DFT results

According to MACE-MPA-0+D3(BJ) (machine-learned potential), LaYNb2O8 (C2) has a unit cell volume of 318.7 Å³, a number of atoms in the cell of 24 and a volume per atom of 13.28 Å³.

At the HISS level, Nb3Mo3SnGe (R3) shows a unit cell volume (hexagonal axes) of 392.7 Å³, a number of formula units Z of 3 and a volume per atom of 16.36 Å³.

According to HSE06, Ga5NAs4 (I-4) has a unit cell volume (Z = 2) of 399.3 Å³ and a volume per atom of 19.97 Å³.

At the HSE06 level, InB4P3As2 (Imm2) shows a unit cell volume of 292.6 Å³ and a number of formula units Z of 2.

According to rev-vdW-DF2, BaZnOSe (R3m) has a unit cell volume (hexagonal axes) of 279.1 Å³ and a number of atoms in the cell of 12.

According to r2SCAN, Mg2Zr3C2O3 (P3m1) has a unit cell volume of 127.4 Å³ and a number of formula units Z of 1.

According to PBE, Li2AlCrS4 (R-3m) has a unit cell volume (hexagonal axes) of 380.6 Å³ and a number of formula units Z of 3.

According to MACE-MPA-0 (machine-learned potential), Pt2SnPb (P-6m2) has a unit cell volume (Z = 1) of 87.58 Å³.

At the PBEsol level, Ba4SrAu2S2O6 (C2/m) shows a unit cell volume of 600.7 Å³ and a number of atoms in the cell of 30.

At the r2SCAN level, La4InSn3 (Pmm2) shows a unit cell volume of 259.8 Å³ and a number of atoms in the cell of 8.

At the SevenNet-0 (machine-learned potential) level, BaCu3Si (P4/nmm) shows a unit cell volume of 193.6 Å³ and a number of atoms in the cell of 10.

According to SOGGA, RhPdO2 (R-3m) has a unit cell volume (hexagonal axes, Z = 3) of 140.2 Å³.

At the PBE level, Zn2SSe (P3m1) shows a unit cell volume (4 atoms) of 87.54 Å³.

At the SCAN level, cubic perovskite BaTiO3 shows a unit cell volume of 64.22 Å³ and a number of formula units Z of 1.

At the SevenNet-0 (machine-learned potential) level, Ti2NbPd (Fm-3m) shows a unit cell volume (16 atoms) of 263.9 Å³.

According to PBE, Ba2CuO2Cl (R-3m) has a unit cell volume (hexagonal axes, Z = 3) of 459.7 Å³.

According to LDA, Pb2SnTiO6 (Pmm2) has a unit cell volume of 126.7 Å³, a number of atoms in the cell of 10 and a volume per atom of 12.67 Å³.

At the r2SCAN level, KGa(SO4)2 (C2/m) shows a unit cell volume of 319.7 Å³ and a number of atoms in the cell of 24.

At the MACE-MPA-0 (machine-learned potential) level, AgIn (P-6m2) shows a unit cell volume (2 atoms) of 42.41 Å³ and a volume per atom of 21.21 Å³.

At the PBE level, MgCdZnTe3 (P3m1) shows a unit cell volume of 200.6 Å³ and a number of atoms in the cell of 6.

At the PBEsol level, BPS4 (I-4) shows a unit cell volume of 222.2 Å³ and a number of atoms in the cell of 12.

At the r2SCAN level, cubic BaF2 (Fm-3m) shows a unit cell volume of 237.6 Å³ and a number of formula units Z of 4.

According to r2SCAN, Zn2SnGeN4 (I-42m) has a unit cell volume of 197.0 Å³ and a number of formula units Z of 2.

According to r2SCAN, NaRaH3 (Imma) has a unit cell volume of 329.6 Å³, a number of formula units Z of 4 and a volume per atom of 16.48 Å³.

According to r2SCAN, Au2Al2Sn (P6_3/mmc) has a unit cell volume (Z = 2) of 198.8 Å³.

According to PET-OMat-S (machine-learned potential), Na9AsTe3 (Pm-3m) has a unit cell volume of 389.0 Å³, a number of atoms in the cell of 13 and a volume per atom of 29.92 Å³.

At the HSE06 level, CaGe2S3 (P-3m1) shows a unit cell volume of 126.7 Å³, a number of atoms in the cell of 6 and a volume per atom of 21.12 Å³.

At the PBE level, Ru2RhCo (P2/m) shows a unit cell volume of 52.70 Å³ and a number of formula units Z of 1.

According to HSEsol, Ba14RhAg13Sb13H (P-6) has a unit cell volume (Z = 1) of 1270 Å³ and a volume per atom of 30.23 Å³.

At the rigid-ion Morse (force field) level, ZrGe2SiO8 (C2) shows a unit cell volume (Z = 2) of 466.3 Å³.

According to r2SCAN, CoPaO4 (I4_1/amd) has a unit cell volume of 319.0 Å³, a number of formula units Z of 4 and a volume per atom of 13.29 Å³.

At the r²SCAN+rVV10 level, C6H8N4S (C2/c) shows a unit cell volume of 1418 Å³ and a number of atoms in the cell of 152.